Calculated properties

HSE gives Ge on Al's site in amorphous AlN (mean over sites) (remark: this method missed its lab check in oxides; a learned potential made the glass) a vertical trap level above the valence band edge for q = 0 → +1 of 0.44 eV, an Ec − E_vert(0→+1) of 3.09 eV, a vertical trap level above the valence band edge for q = 0 → -1 of 3.01 eV, an Ec − E_vert(0→-1) of 0.52 eV, a vertical trap level above the valence band edge for q = -1 → 0 of 0.98 eV and an Ec − E_vert(-1→0) of 2.57 eV.

HSE gives the Fe_In defect in amorphous O-In-Ga-Zn (14.3 at.% In, 14.3 at.% Ga and 14.3 at.% Zn, balance O) (average over sites) (remark: this method missed its lab check; a learned potential made the glass; only 3 of 6 sites gave a value) a vertical trap level above the valence band edge for q = 0 → +1 of -0.14 eV and an Ec − E_vert(0→+1) of 2.91 eV.